Calculated properties

* PdSb on CdS(10-10): r²SCAN with HSE06 band edges (remark: this method failed its lab check) barrier height Φ_Bn 0.62 eV, barrier height Φ_Bp 1.54 eV
* W(110) on LiNbO3(11−20) (lithium niobate structure): r²SCAN+rVV10 with HSE06 band edges barrier height Φ_Bn 0.883 eV
* Ga2AsP(001) covered by ScPt3: r²SCAN with HSE06 band edges (remark: this method failed its lab check) barrier height Φ_Bn 0.64 eV, barrier height Φ_Bp 1.17 eV
* Zr(0001)/single-layer PdSe2: r²SCAN+rVV10 with HSE06 band edges (remark: the sheet didn't stay whole; this method failed a lab check: a barrier's change between two contacts, against spectra) barrier height Φ_Bn 1.346 eV, barrier height Φ_Bp 0.899 eV
* interface between amorphous Sc2O3 and GaN: r²SCAN with hybrid band edges (remark: a learned potential made the glass; this method failed a lab check: barrier for electrons) conduction band offset (Sc2O3 relative to GaN) 1.555 eV; vs experiment: the interface of GaN with Sc2O3: conduction band offset = 2 eV (Sc2O3's edge is the higher, pulsed laser deposited film, XPS)
* Si(110) covered by LuSi, with Pt segregated at the interface: r²SCAN with HSE06 band edges (remark: this method failed its lab check) barrier height Φ_Bn 0.61 eV, barrier height Φ_Bp 0.50 eV
* InP(001) covered by ZrC: r²SCAN with HSE06 band edges (remark: this method failed a lab check: a barrier's change between two contacts on one III–V crystal; this method failed a lab check: a barrier's change between two nitrides or other such compounds on Si or Ge) barrier height Φ_Bn -0.12 eV, barrier height Φ_Bp 1.45 eV
* c-BN(110) covered by Zr: r²SCAN with HSE06 band edges (remark: this method failed its lab check) barrier height Φ_Bn 4.00 eV, barrier height Φ_Bp 1.78 eV
* I4/mcm Mo2B(211) on Pm-3m BaZrO3(100): r²SCAN+rVV10 with HSE06 band edges (remark: this method failed a lab check: a barrier's change between two metals on one substrate) barrier height Φ_Bn 1.19 eV, barrier height Φ_Bp 3.49 eV
* Si(110) covered by WSi2, with Pt segregated at the interface: r²SCAN with HSE06 band edges (remark: this method failed its lab check) barrier height Φ_Bn 0.77 eV, barrier height Φ_Bp 0.35 eV
* Pb(111) on Sn-ended SrSnO3(010) (orthorhombic perovskite structure): r²SCAN+rVV10 with HSE06 band edges barrier height Φ_Bn 0.86 eV
* Ag(100) [Fm-3m]/AgInO2(01-12) [R-3m] contact: r²SCAN+rVV10 with HSE06 band edges (remark: this method failed a lab check: a barrier's change between two metals on one substrate) barrier height Φ_Bn 0.0172 eV, barrier height Φ_Bp 1.60 eV